Calculated properties

Formula & Space group & Theory & Calculated band gap [eV] \\
\hline
tetragonal HgMoO4 & I4_1/a & HSE06 hybrid DFT & 3.03 \\